Calculated properties

DFT (r2SCAN) run on Gd3ScO (Pm-3m), at 6 GPa (remark: not the ground state) finished: lowest optical phonon at the zone centre (negative if imaginary) = 97.22 cm⁻¹
PET-OMat-S (machine-learned potential) run on Sc4ZrRh (C2/m) finished: lowest optical phonon at the zone centre (negative if imaginary) = 60.88 cm⁻¹
PET-OMat-S (machine-learned potential) run on monoclinic Ag2 Mg1 Se3 Si1 Te1 (Cm) finished: lowest optical phonon at the zone centre (negative if imaginary) = 32.89 cm⁻¹
DFT (LDA) run on rhombohedral Au3 K1 Na2 P1 Sb1 (R3m) finished: lowest optical phonon at the zone centre (negative if imaginary) = 42.19 cm⁻¹